DFT results

crystal	symmetry	functional	remark	magnetic moment [μB/formula unit]
NiPt intermetallic	R3̄m	PW91	-	0.99
pyrochlore yttrium ruthenate	-	r2SCAN	other calculations of this phase find no net moment	4.00
Mg₂Fe₃In intermetallic	R3̄m	PBEsol+SOC	another spin order may be lower	6.59
ScMnFe₂C (scandium manganese iron carbide)	P4/mmm	r2SCAN	-	7.32
orthorhombic VSmO₃	-	MVS	other calculations of this phase find no net moment	7.0
Sr3Ni2O5	Immm	HSE06	-	0.00
Zn₃Sn₃P₄ (zinc tin phosphide)	P4̄2₁m	r2SCAN+rVV10	-	0.00
CaCo₂O₃ (calcium cobalt oxide)	Cmmm	BEEF-vdW	another spin order may be lower	3.4
V3O4F2	C2/m	r2SCAN+U	-	3.00
CoAlO₃ (cobalt aluminum oxide)	R3̄	r2SCAN+U	-	0.00
La₂CrCo₃P₄ (lanthanum chromium cobalt phosphide)	P4̄m2	LDA+SOC	another spin order may be lower	2.22
cubic perovskite neodymium aluminate	Pm3̄m	r2SCAN	4f moments left out	0.00